DFT results

vdW-DF-cx gives bismuth selenochloride (space group P6₃mc) a unit cell volume (Z = 2) of 176.7 Å³ and a volume per atom of 29.45 Å³.

r2SCAN+U predicts that zinc-blende cobalt monoxide has a unit cell volume of 95.20 Å³ and a number of formula units Z of 4.

r2SCAN gives LaPtBe₄ (space group P-6m2) a conventional cell volume (6 atoms) of 86.10 Å³.

PBE predicts that Ga₂PSb (space group R3m) has a conventional cell volume (hexagonal axes) of 303.5 Å³ and a number of atoms in the cell of 12.

r2SCAN+rVV10 gives KTlTe₃ (space group Imm2) a unit cell volume (10 atoms) of 349.4 Å³.

PBEsol gives Zr₆CN (space group P312) a cell volume of 144.9 Å³, a number of formula units Z of 1 and a volume per atom of 18.11 Å³.

PET-OMat-S (machine-learned potential) gives Mn₃Cr₅Fe₃Si₅ (space group R3m) a unit-cell volume (hexagonal axes) of 549.2 Å³ and a number of atoms in the cell of 48.

SevenNet-0 (machine-learned potential) gives AlGa₂B₂P₅ (space group Imm2) a cell volume (Z = 2) of 333.6 Å³.

r2SCAN gives La₉BiP₆S₂ (space group P-3m1) a volume of the unit cell of 508.5 Å³ and a number of formula units Z of 1.

r2SCAN predicts that TiCu₂Si₂ (space group I4/mmm) has a volume of the unit cell of 134.3 Å³ and a number of formula units Z of 2.

HSE06 predicts that Ga₃PAs₂ (space group Cc) has a cell volume (Z = 4) of 527.7 Å³.

PBEsol gives Heusler LiAg2Sn (space group Fm-3m) a cell volume V (16 atoms) of 278.3 Å³.

r2SCAN gives TaRhCo (space group P63/mmc) a cell volume (6 atoms) of 81.91 Å³ and a volume per atom of 13.65 Å³.

r2SCAN gives BeGeN₂ (space group I-42d) a volume of the unit cell (16 atoms) of 147.6 Å³ and a volume per atom of 9.226 Å³.

PBEsol predicts that Ti₂Li (space group I4/mmm) has a volume of the unit cell (Z = 2) of 106.5 Å³.

r2SCAN gives RbKPdTeO₅ (space group Pmmn) a conventional cell volume (36 atoms) of 544.7 Å³ and a volume per atom of 15.13 Å³.